{"formula": "AuSb2As2", "sg": "C2/m", "xc": "r²SCAN+rVV10", "CIELAB lightness": 90, "CIELAB red-green coordinate a*": 1, "colour coordinate b*": 0.00, "chroma (C*_ab)": 1}
{"formula": "CoCeC2", "sg": "Cc", "xc": "r2SCAN", "compression modulus [GPa]": 151}